- sillenite bismuth silicon oxide, H interstitial: DD-RSH-CAM charge-state transition level (+/−) referenced to the VBM 3.49 eV, charge-state transition level (+/−) under the CBM 0.78 eV
- Y8SiBi3Te4 (#166): r2SCAN+rVV10 atomic volume 29.4 Å3/atom
- CrSiF6 (#2): r2SCAN + SOC Cr orbital magnetic moment (spin quantization axis along [−0.74 1 −0.46]) -0.038 μB
- α-quartz silicon(IV) oxide (#154), pair made of a P-on-Si substitution and a Zr-on-Si substitution: HSE06 hybrid DFT association energy for P_Si^+ + Zr_Si^0 → (P_Si–Zr_Si)^+ (> 0 is attractive) 0.41 eV
- La3Ni2Pd2Si4 (Immm): r2SCAN meta-GGA Pd 4d PDOS per atom integrated over occupied states 9.2, palladium 4d band centre (filled states only, Fermi level at zero) -3.77 eV, Si 3p PDOS per atom integrated over occupied states 3.0, silicon 3p band centre (filled states only, Fermi level at zero) -2.76 eV
- ordered Hg0.5Cd0.5Te(0 1 0) surface (#8), terminated by HgCdTe2 over HgCdTe2: r2SCAN+rVV10 perpendicular relaxation of the outermost mercury atoms away from the slab's central plane -0.62 angstrom, perpendicular relaxation of the outermost cadmium atoms away from the slab's central plane -0.61 angstrom, perpendicular relaxation of the outermost tellurium atoms away from the slab's central plane 0.24 angstrom
- Sr2LaBeO5 (#62): r2SCAN+rVV10 E_form -3.07 eV/atom
- AcCrUO6 (#163): r2SCAN+U calculated min. direct gap 1.67 eV, bandgap calculated with spin–orbit coupling (SOC) 1.44 eV
- Ca8NiZn2 (C2/m): r2SCAN meta-GGA E_form -0.05 eV/atom
- VSe3 (P21/m), at 300 K: r2SCAN+rVV10 phonon frequency at 50% of cumulative κ_lat (grain size 100 nm) 50 cm^-1, phonon frequency at 90% of cumulative κ_lat (grain size 100 nm) 113 cm^-1
- ordered Sc0.5Al0.5N (#129), at 3 GPa: DFT (PBEsol) lowest ω_opt(Γ) (< 0 if imaginary) 184.0 cm^-1
- SrNb2O6 (P21/c), Nb on Sr's site: r2SCAN with HSE06 band edges (remark: further charges may be stable) zero-phonon line for hole capture in charge state +2 3.30 eV, relaxation energy E_rel (hole capture, initial charge +2) 0.96 eV, mean phonon energy Eph for capture of a hole by the +2 charge state 67 meV, lower limit of the Huang-Rhys parameter for hole capture at q = +2 14.4, emission peak energy for radiative hole capture in charge state +2 2.34 eV